First-principles data

According to r²SCAN, NbMn2Ga5 (I4/mmm) has a modulus of rigidity of 66.3 GPa, a Young's modulus of elasticity of 166 GPa, a transverse contraction ratio of 0.25, a ρ_calc of 7.79 g/cc, a B of 110 GPa and a universal anisotropy index A^U of 0.35. According to r2SCAN+rVV10, Ti3VTe6 (R-3, no. 148) has a modulus of rigidity of 36.6 GPa, a Young's modulus of elasticity of 86.8 GPa, a transverse contraction ratio of 0.19, a ρ_calc of 6.28 g/cc, a B of 46.2 GPa and a universal anisotropy index A^U of 0.20.